DFT results

* trigonal HoCrTeO<sub>6</sub> (P-31c): r²SCAN+U atomic volume 12.1 Å^3/atom
* hexagonal Ba<sub>3</sub>ScIr<sub>2</sub>O<sub>9</sub> (P6<sub>3</sub>/mmc): r²SCAN compression modulus 141 GPa
* monoclinic Fe<sub>2</sub>Co<sub>2</sub>Cu<sub>5</sub>Au<sub>3</sub> (Cm), at the lattice parameters of Fe<sub>2</sub>Co<sub>2</sub>Ni<sub>5</sub>Au<sub>3</sub>: HISS calculated bandgap 0.00 eV
* orthorhombic ZrTiFe (Imma): r²SCAN Ti–Fe nearest-neighbor distance 2.59 angstrom, Zr–Fe nearest-neighbor distance 2.93 angstrom
* tetragonal CsRbSr<sub>2</sub>Bi<sub>2</sub> (P4mm): r²SCAN+rVV10 Sr–Bi nearest-neighbor distance 3.37 angstrom, Rb–Bi nearest-neighbor distance 3.76 angstrom, Cs–Bi nearest-neighbor distance 3.80 angstrom
* NiAlNO (P4/nmm), (100) surface, 5.3 Å film: GGA-PBEsol calculated bandgap 0.00 eV
* monoclinic HfTi<sub>4</sub>Te<sub>8</sub> (C2): r²SCAN+rVV10 magnetization M 0.25 μB/atom
* Mg2YPd (Cmcm), Pt substituting for Pd, 1 in 6: PET-MAD-S 1.6 (machine-learned potential) energy of substitution -0.86 eV